{"formula": "tetragonal B2 In1 La2 Rh5", "sg": "P4/mbm, No. 127", "xc": "DFT (r2SCAN)", "formation energy [eV per atom]": -0.71}
{"formula": "rhombohedral ordered PbS0.2Se0.4Te0.4", "sg": "R3m, No. 160", "xc": "hybrid DFT (HSE06)", "calculated band gap [eV]": 0.91}
{"formula": "LaGeTaO6", "sg": "P312", "xc": "a learned potential, harmonic, on a structure that the potential relaxed and DFT didn't", "lowest optical phonon at Γ (negative if imaginary) by a learned potential [cm⁻¹]": 92, "highest phonon at Γ without the LO shift by a learned potential [cm⁻¹]": 776, "lowest phonon among the waves that double the cell (negative if imaginary) by a learned potential [cm⁻¹]": 9, "most imaginary phonon (negative, or 0 if there is none) by a learned potential [cm⁻¹]": 0, "top of the phonon spectrum by a learned potential [cm⁻¹]": 781, "mean phonon frequency by a learned potential [cm⁻¹]": 372}
{"formula": "trigonal Ir1 Na1 S2", "sg": "P-3m1, No. 164", "xc": "PET-OMat-S+D3(BJ) (machine-learned potential)", "volume [Å³ per atom]": 17.6}
{"formula": "tetragonal As4 Be1 Sn2 Zn1(100) surface", "sg": "I-42m, No. 121", "case": "14.4-Å-thick slab", "xc": "PET-MAD-S 1.6 (machine-learned potential)", "surface energy [J/m²]": 0.97}
{"formula": "Si (001) with a Sc5Si3 overlayer", "xc": "DFT (r2SCAN)", "interface energy [J/m²]": 0.86}
{"formula": "YRh2NiB", "sg": "P4/mmm", "case": "-1% uniaxial strain along [100]", "xc": "hybrid DFT (HSE06)", "volume [Å³ per atom]": 13.7}
{"formula": "Al2GeSe", "sg": "I-42d", "xc": "r2SCAN+SOC", "undoped Seebeck coefficient (900 K) [μV/K]": -299}